First-principles data

formula; space group; case; functional; remark; result
terbium stannate; Fd-3m; -; the study of doping limits (r²SCAN, against HSE06's band edges); -; "E_C − E_F at the n-type doping limit 0.30 eV; lowest Fermi level attainable by p-type doping, referenced to the VBM 1.04 eV"
Sn4SO7; R3; -; SG4; -; optical transition energy (median) 5.302 eV
lithium arsenide; P6_3/mmc; negative charge carriers (e⁻); r²SCAN with spin–orbit coupling; The undoped crystal's own electrons and holes change the coefficient by 10 μV/K or more up to 10¹⁸ per cm³ at 900 K, and the second set's often at heavier doping and lower temperature too. Those values hang on the gap, and on giving electrons and holes the same relaxation time. r2SCAN usually makes a gap too narrow. HSE06 gives these bands a gap of 1.08 eV; "maximum power factor per unit relaxation time (PF/τ) at room temperature 4.7 ×10¹⁰ W/(m K² s); maximum power factor per unit relaxation time (PF/τ) at 600 K 13 ×10¹⁰ W/(m K² s); maximum power factor per unit relaxation time (PF/τ) at 900 K 23 ×10¹⁰ W/(m K² s)"
AgZn3ScSe5; R3m; -; r²SCAN+rVV10; -; "crystal density 5.50 g cm⁻³; E_compound − E_competing phases 11 meV/atom; cohesive energy (E_coh) 3.59 eV per atom"
Sr2Ni2Ru2Si3Ge; C2; +1.5% (001) biaxial strain, out-of-plane dimension fixed; r2SCAN; -; lowest zone-center optical phonon frequency (negative if imaginary) 112.8 cm^-1
thiospinel CuRh2S4; -; -; r2SCAN; -; phonon energy at which the cumulative resistivity at 77 K reaches 50% of its total 12 meV
SrY2O4(001) with a BaPd(010) overlayer; -; -; r²SCAN+rVV10; this method failed a lab check: work of separation; work of separation per unit area 0.715 J/m^2
Ni9Pt2Cu; P4/mmm; -; r2SCAN; -; "Fermi-level density of states g(E_F) in the presence of SOC 1.11 per eV per atom; atomization energy per atom with SOC 4.64 eV per atom"